Formula & Symmetry & Theory & Remark & Result \\
\hline
Rb$_{2}$SrNp$_{2}$O$_{7}$ & I4/mmm & DFT (r2SCAN) & - & convex hull distance ΔE$_{hull}$ 52 meV atom⁻¹; cohesive energy per atom 5.62 eV/atom; density 6.65 g/cm³; formation energy per atom including spin-orbit coupling -2.977 eV/atom \\
Ba2CuO6Te & I4/mmm & DFT (r2SCAN) & - & convex hull distance ΔE$_{hull}$ 7 meV atom⁻¹; cohesive energy per atom 4.73 eV/atom; density 6.85 g/cm³; formation energy per atom including spin-orbit coupling -1.991 eV/atom \\
SrBi$_{2}$PtO$_{6}$ & R3 & DFT (r2SCAN) & - & convex hull distance ΔE$_{hull}$ 116 meV atom⁻¹; cohesive energy per atom 4.31 eV/atom; density 8.76 g/cm³; formation energy per atom including spin-orbit coupling -1.328 eV/atom \\
LaYO2(O2) & Cm & DFT (r2SCAN) & - & convex hull distance ΔE$_{hull}$ 28 meV atom⁻¹; cohesive energy per atom 6.39 eV/atom; density 5.71 g/cm³ \\
Ag$_{2}$SnF$_{6}$ & P2$_{1}$/c & DFT (r2SCAN) & - & convex hull distance ΔE$_{hull}$ 23 meV atom⁻¹; cohesive energy per atom 3.63 eV/atom; density 5.00 g/cm³; formation energy per atom including spin-orbit coupling -2.039 eV/atom \\
BaBiBSe$_{4}$ & P2$_{1}$/m & r2SCAN+rVV10 & - & convex hull distance ΔE$_{hull}$ 42 meV atom⁻¹; cohesive energy per atom 4.04 eV/atom; density 6.16 g/cm³; formation energy per atom including spin-orbit coupling -0.871 eV/atom \\
MgCrCl$_{4}$ & C2/c & r2SCAN+U+rVV10 & - & convex hull distance ΔE$_{hull}$ 9 meV atom⁻¹; density 2.71 g/cm³ \\
K$_{3}$Na$_{3}$SnI$_{8}$ & R-3m & r2SCAN+rVV10 & - & convex hull distance ΔE$_{hull}$ 11 meV atom⁻¹; cohesive energy per atom 2.78 eV/atom; density 3.70 g/cm³; formation energy per atom including spin-orbit coupling -1.345 eV/atom \\
ScIn$_{3}$F$_{6}$ & I4/m & DFT (r2SCAN) & - & convex hull distance ΔE$_{hull}$ 119 meV atom⁻¹; cohesive energy per atom 4.36 eV/atom; density 4.53 g/cm³ \\
Tl$_{6}$OsF$_{12}$ & P-1 & DFT (r2SCAN) & - & convex hull distance ΔE$_{hull}$ 56 meV atom⁻¹; cohesive energy per atom 3.59 eV/atom; density 7.33 g/cm³; formation energy per atom including spin-orbit coupling -1.892 eV/atom \\
KCa2ReN4 & Pmn21 & DFT (r2SCAN) & - & convex hull distance ΔE$_{hull}$ 0.0 meV atom⁻¹; cohesive energy per atom 4.88 eV/atom; density 4.28 g/cm³; formation energy per atom including spin-orbit coupling -0.910 eV/atom \\
CsTl$_{2}$VCl$_{6}$ & R-3 & r2SCAN+U+rVV10 & - & convex hull distance ΔE$_{hull}$ 59 meV atom⁻¹; density 4.30 g/cm³; formation energy per atom including spin-orbit coupling -1.480 eV/atom \\
Y4Ga2O9 & P21/c & DFT (r2SCAN) & - & convex hull distance ΔE$_{hull}$ 29 meV atom⁻¹; cohesive energy per atom 6.46 eV/atom; density 5.09 g/cm³ \\
NaLi$_{2}$NpO$_{4}$ & Cm & DFT (r2SCAN) & - & convex hull distance ΔE$_{hull}$ 40 meV atom⁻¹; cohesive energy per atom 5.11 eV/atom; density 6.13 g/cm³; formation energy per atom including spin-orbit coupling -2.637 eV/atom \\
Mg$_{7}$Mn$_{5}$O$_{12}$ & P3m1 & r2SCAN+U & - & convex hull distance ΔE$_{hull}$ 16 meV atom⁻¹; density 4.41 g/cm³ \\
Rb$_{3}$BaBi(P$_{2}$O$_{7}$)$_{2}$ & P2$_{1}$ & DFT (r2SCAN) & - & convex hull distance ΔE$_{hull}$ 0.0 meV atom⁻¹; cohesive energy per atom 5.10 eV/atom; density 4.08 g/cm³; formation energy per atom including spin-orbit coupling -2.471 eV/atom \\
CuAuSe$_{3}$S & P2$_{1}$/m & DFT (r2SCAN) & - & convex hull distance ΔE$_{hull}$ 28 meV atom⁻¹; cohesive energy per atom 3.09 eV/atom; density 6.75 g/cm³; formation energy per atom including spin-orbit coupling -0.118 eV/atom \\
SrYbSi4N7 & P63mc & DFT (r2SCAN) & - & convex hull distance ΔE$_{hull}$ 0.0 meV atom⁻¹; cohesive energy per atom 5.72 eV/atom; density 5.18 g/cm³; formation energy per atom including spin-orbit coupling -1.421 eV/atom \\
Cu$_{5}$ScS$_{4}$ & Immm & DFT (r2SCAN) & - & convex hull distance ΔE$_{hull}$ 97 meV atom⁻¹; cohesive energy per atom 4.17 eV/atom; density 5.17 g/cm³ \\
Fe$_{2}$PoCl$_{8}$ & C2/m & r2SCAN+U+rVV10 & - & convex hull distance ΔE$_{hull}$ 120 meV atom⁻¹; density 3.38 g/cm³; formation energy per atom including spin-orbit coupling -0.872 eV/atom \\
VNCl$_{4}$ & P-1 & r2SCAN+U+rVV10 & - & convex hull distance ΔE$_{hull}$ 329 meV atom⁻¹; density 2.56 g/cm³ \\
NaTlF$_{2}$ & P4/nmm & r2SCAN+rVV10 & - & convex hull distance ΔE$_{hull}$ 62 meV atom⁻¹; cohesive energy per atom 3.69 eV/atom; density 6.65 g/cm³; formation energy per atom including spin-orbit coupling -2.330 eV/atom \\
SrTmNpO6 & P-31c & DFT (r2SCAN) & 4f levels left out & convex hull distance ΔE$_{hull}$ 93 meV atom⁻¹; density 6.83 g/cm³ \\
Sr$_{3}$SeS$_{2}$ & Immm & r2SCAN+rVV10 & - & convex hull distance ΔE$_{hull}$ 7 meV atom⁻¹; cohesive energy per atom 4.90 eV/atom; density 3.97 g/cm³ \\